Computed values

NiBi<sub>2</sub> intermetallic [C2/m] | r2SCAN meta-GGA | median phonon energy weighted by contribution to the resistivity at 77 K 7.5 meV